First-principles data

NaLiS2 (space group I-4m2) was studied in MACE-MPA-0 (machine-learned potential), where its unit-cell volume equals 203.4 Å³ and its number of formula units Z equals 2.

Within BEEF-vdW, mullite-type Bi2Fe4O9 is found to have a unit-cell volume (Z = 2) of 427.5 Å³.

Hf2CuGe4 (space group Cmcm) was studied in r²SCAN+rVV10, where its unit-cell volume (Z = 4) equals 465.4 Å³.

CaIrZn (space group No. 74) was studied in N12, where its unit-cell volume (12 atoms) equals 212.2 Å³.

Within DFT-PBE, TiFeB (space group No. 189) is found to have a unit-cell volume (9 atoms) of 91.98 Å³.

Within DFT-PBEsol, NaPd (space group No. 227) is found to have a unit-cell volume of 279.6 Å³ and a number of formula units Z of 8.

CsO3Cl (space group R3m) was studied in DFT (LDA), where its unit-cell volume (hexagonal axes, Z = 3) equals 260.3 Å³.

RuFe2Co (space group No. 123) was studied in DFT-PBEsol, where its unit-cell volume equals 46.95 Å³ and its number of atoms in the cell equals 4.

Within r²SCAN+rVV10, GaSb3SeTe5 (space group No. 6) is found to have a unit-cell volume (Z = 1) of 308.5 Å³.

Within PET-OMat-S (machine-learned potential), YSc3InN5 (space group R3m) is found to have a unit-cell volume (hexagonal axes) of 373.6 Å³ and a number of atoms in the cell of 30.

Cs2PtC6N6 (space group No. 162) was studied in DFT-PBEsol, where its unit-cell volume (Z = 1) equals 385.3 Å³.

Within PET-MAD-S 1.6+D3(BJ) (machine-learned potential), NiAs-type magnesium telluride is found to have a unit-cell volume of 102.8 Å³ and a number of formula units Z of 2.

CoSnSi2 (space group No. 13) was studied in DFT (r2SCAN), where its unit-cell volume (80 atoms) equals 1339 Å³.

CsZn2PuBr8 (space group R-3) was studied in r²SCAN+rVV10, where its unit-cell volume (hexagonal axes) equals 1166 Å³ and its number of atoms in the cell equals 36.

Within DFT-PBEsol, NaCl-type cesium hydride is found to have a unit-cell volume (8 atoms) of 245.3 Å³ and a volume per atom of 30.66 Å³.

Within hybrid DFT (HSE06), strontium tellurite (SrTeO3) (space group No. 12) is found to have a unit-cell volume (160 atoms) of 3030 Å³ and a volume per atom of 18.94 Å³.

Within DFT (LDA), BaLuPd2P2 (space group No. 164) is found to have a unit-cell volume of 119.7 Å³, a number of formula units Z of 1 and a volume per atom of 19.95 Å³.

Within r²SCAN+rVV10, Ge2SiO6 (space group No. 10) is found to have a unit-cell volume (18 atoms) of 174.1 Å³.

LiAgAl2S4 (space group No. 82) was studied in DFT (r2SCAN), where its unit-cell volume equals 328.5 Å³ and its number of atoms in the cell equals 16.

Cr2NiIr5 (space group No. 139) was studied in DFT-PBEsol, where its unit-cell volume (Z = 2) equals 209.6 Å³.

Within DFT-PBEsol, TbIr2B2 (space group No. 70) is found to have a unit-cell volume (Z = 8) of 575.3 Å³ and a volume per atom of 14.38 Å³.

Ti2Pt2PbSi (space group P-4m2) was studied in LAK, where its unit-cell volume equals 115.7 Å³ and its number of atoms in the cell equals 6.

ordered Sn0.5Ge0.5 (space group No. 186) was studied in GFN1-xTB (tight binding), where its unit-cell volume (4 atoms) equals 113.1 Å³.

Hg3MgSe4 (space group No. 160) was studied in DFT (r2SCAN), where its unit-cell volume (hexagonal axes) equals 689.2 Å³ and its number of formula units Z equals 3.